Simulation summary

ordered Sn0.25Ge0.75S in Pm | r2SCAN+rVV10 and r2SCAN | elastic stiffness constant C44 25.7 GPa | elastic stiffness constant C55 22.1 GPa | elastic stiffness constant C66 40.8 GPa | elastic stiffness constant C15 -0.9 GPa | elastic stiffness constant C25 1.2 GPa | elastic stiffness constant C35 1.0 GPa